DFT results

[r2SCAN meta-GGA] Ti₃MoSi₃Ge [No. 25]: volume of the conventional unit cell = 118.3 Å³, number of atoms in the cell = 8
[DFT-LDA] lanthanum indium gallium nitride (La₄InGaN₂) [No. 187]: volume of the conventional unit cell = 185.2 Å³, number of formula units Z = 1
[HSE06 hybrid DFT] zinc cadmium mercury sulfide (ZnCdHg₂S₄) [No. 82]: volume of the conventional unit cell (16 atoms) = 386.8 Å³
[r²SCAN+rVV10] LiSiF₅ [No. 15]: volume of the conventional unit cell = 336.6 Å³, number of formula units Z = 4
[DFT-LDA] AuCu3-type YIn₃: volume of the conventional unit cell = 92.03 Å³, number of atoms in the cell = 4
[BEEF-vdW] SnPbCdO₂Cl₂ [No. 8]: volume of the conventional unit cell (Z = 2) = 331.8 Å³
[MACE-MPA-0+D3(BJ) (machine-learned potential)] ScGa2AlO6 [C2/m]: volume of the conventional unit cell (20 atoms) = 204.5 Å³
[HSE06+D3] HfMoWO8 [P3m1]: volume of the conventional unit cell (11 atoms) = 181.3 Å³
[DFT (PBEsol)] Fe3NiB4 [Pmn21]: volume of the conventional unit cell = 123.4 Å³, number of formula units Z = 2
[DFT-LDA] rubidium strontium cadmium arsenide (Rb₂SrCdAs₂) [No. 115]: volume of the conventional unit cell = 184.0 Å³, number of formula units Z = 1, volume per atom = 30.67 Å³
[PET-OMat-S (machine-learned potential)] Cd₂Si₂P₃Sb [No. 5]: volume of the conventional unit cell = 380.2 Å³, number of formula units Z = 2, volume per atom = 23.76 Å³
[PET-MAD-S 1.6 (machine-learned potential)] SnCd₄SeTe₄ [No. 69]: volume of the conventional unit cell (Z = 4) = 1117 Å³